| Formula | Space group | Functional | Result |
|---|---|---|---|
| HgS | Pa-3 | HSEsol | cell volume (Z = 8) 358.7 Å³; volume per atom 22.42 Å³ |
| intermetallic Fe₆PtPdNi₂ | #99 | hybrid DFT (HSE06) | unit cell volume 129.3 Å³; number of formula units Z 1; volume per atom 12.93 Å³ |